Computed values

BiZnHf2Ti3NbO16 (P-1), (22-1) surface / band alignment in G0W0 (on r²SCAN's bands) / surface G₀W₀ ionisation potential (IP): 8.24 eV / G0W0 electron affinity of the most stable surface: 5.30 eV
BiZnO3 (11-20) (R3) / band alignment in G0W0 (on r²SCAN's bands) (remark: from the mean of two faces 0.4 eV apart) / surface G₀W₀ ionisation potential (IP): 6.63 eV / G0W0 electron affinity of the most stable surface: 5.09 eV